DFT results

Crystal & Space group & Theory & Volume-specific absorption cross-section σ$_{abs}$/V of a small sphere in H₂O (400–700 nm) [μm²/μm³] & Volume-specific absorption cross-section σ$_{abs}$/V of a small sphere in H₂O (700–1350 nm) [μm²/μm³] \\
\hline
rhombohedral Sc-Ir-Pt-Zn compound Sc$_{4}$Ir$_{2}$PtZn & #166 & DFT-r2SCAN & 22 & 5.5 \\
tetragonal Hf-Mn-Ni compound HfMnNi$_{6}$ & #123 & DFT-r2SCAN & 10 & 3.7 \\
monoclinic Sc-Pd-Au compound Sc$_{3}$Pd$_{2}$Au$_{2}$ & #12 & DFT-r2SCAN & 17 & 7.2 \\
orthorhombic Sc-Ru-Rh compound Sc$_{6}$RuRh$_{5}$ & #65 & DFT-r2SCAN & 21 & 5.0 \\
monoclinic La$_{4}$BiTe$_{2}$Se & #10 & r²SCAN+rVV10 & 13 & 19 \\
monoclinic Pt-Au compound PtAu$_{5}$ & #12 & DFT-r2SCAN & 23 & 4.2 \\
tetragonal In-Ga-Sn compound In$_{8}$Ga$_{3}$Sn$_{4}$ & #115 & DFT-r2SCAN & 4.2 & 1.0 \\
orthorhombic La-Ni-Zn compound La$_{3}$Ni$_{6}$Zn$_{5}$ & #71 & DFT-r2SCAN & 16 & 5.2 \\
cubic Zr-Ni-Pd-Ga compound ZrNiPdGa & #216 & DFT-r2SCAN & 14 & 8.5 \\
orthorhombic iron cobalt germanide Fe$_{3}$Co$_{3}$Ge$_{2}$ & #47 & DFT-r2SCAN & 14 & 4.9 \\
tetragonal strontium palladium zinc germanide Sr$_{2}$PdZn$_{3}$Ge$_{4}$ & #115 & DFT-r2SCAN & 18 & 6.7 \\
orthorhombic Mg-Rh compound Mg$_{5}$Rh$_{3}$ & #65 & DFT-r2SCAN & 24 & 4.8 \\
trigonal Ag-Ga compound AgGa$_{2}$ & #164 & DFT-r2SCAN & 5.6 & 2.4 \\
Ba2SrAu3 & P-3m1 & DFT-r2SCAN & 33 & 13 \\
hexagonal tin tantalum telluride SnTa$_{3}$Te$_{6}$ & #193 & r²SCAN+rVV10 & 9.5 & 2.1 \\
Pt5Cu2Ge & Pbam & DFT-r2SCAN & 17 & 3.7 \\
tetragonal La-Ag-In compound LaAgIn$_{3}$ & #107 & DFT-r2SCAN & 12 & 4.1 \\
cubic Nd-Mg compound NdMg$_{3}$ & #225 & DFT-r2SCAN & 18 & 5.1 \\
HfTiAs2 & P-3m1 & DFT-r2SCAN & 15 & 7.4 \\
CaLaAuSi3 & Fmmm & DFT-r2SCAN & 12 & 5.9 \\
orthorhombic strontium gallium germanide Sr$_{2}$Ga$_{3}$Ge & #69 & DFT-r2SCAN & 12 & 5.5 \\
rhombohedral Y-Mg-Ni-Sn compound YMgNi$_{4}$Sn$_{2}$ & #166 & DFT-r2SCAN & 24 & 6.8 \\
cubic Ce-Mg-Zn compound CeMgZn$_{2}$ & #225 & DFT-r2SCAN & 19 & 3.9 \\
orthorhombic Sc$_{5}$As$_{4}$S & #71 & DFT-r2SCAN & 12 & 5.7 \\